Simulation summary

When Ag3CuAl2 (Amm2) is calculated with AM05, the theoretical band gap is 0.00 eV.
We ran r²SCAN on Y2PtAs2 (P63/mmc) and found that its theoretical band gap is 0.00 eV.
We ran HSE on NaAgTiCl6 (P312) and found that its theoretical band gap is 2.30 eV.
When AgIn4AlSe8 (P2) is calculated with G0W0 with spin-orbit coupling, the theoretical band gap is 1.43 eV.
When PmSe (P63/mmc) is calculated with r2SCAN+rVV10 (remark: 4f levels left out), the theoretical band gap is 0.00 eV.
We ran HSE on Mg2CdZnTe4 (R3m) and found that its theoretical band gap is 0.00 eV.
We ran HSE on Ra2CoNbO6 (I4/mmm) and found that its theoretical band gap is 2.48 eV.
We ran GGA-PBEsol on Ta2Pt (I4/mmm) and found that its theoretical band gap is 0.00 eV.